Simulation summary

Formula & Space group & System & Functional & 50% thermal conductivity accumulation frequency at 100 nm grain size [cm⁻¹] & 90% thermal conductivity accumulation frequency at 100 nm grain size [cm⁻¹] \\
\hline
monoclinic aluminum selenide & Cc & T/K = 600 & r²SCAN & 46 & 126 \\
I-copper tungsten selenide & - & T/K = 600 & r²SCAN+rVV10 & 44 & 90 \\
monoclinic Mg2 O5 Te1 & C2/c & T/K = 600 & r²SCAN & 97 & 331 \\
BiMnO3 & C2/c & at 300 K & r²SCAN+U & 59 & 262 \\
monoclinic Al4 Cu1 In1 Se8 & C2 & T/K = 600 & r²SCAN & 40 & 67 \\
cubic Cr2 Mg1 Se4 & Fd3̄m & T/K = 600 & r²SCAN & 58 & 122 \\
orthorhombic H1 Mn1 Ni1 O3 & Cmc2₁ & T/K = 600 & r²SCAN+U & 131 & 292 \\
monoclinic Cr1 F4 In1 & C2/c & T/K = 300 & r²SCAN+U & 254 & 412 \\
LuYO2(O2) & Cm & at 300 K & r²SCAN & 101 & 229 \\
LaF3 & P-3c1 & at 300 K & r²SCAN & 61 & 197 \\
tetragonal iron indium sulfide & I4̄2m & T/K = 600 & r²SCAN+rVV10 & 46 & 81 \\
YInS3 & P21/m & at 300 K & r²SCAN+rVV10 & 42 & 221 \\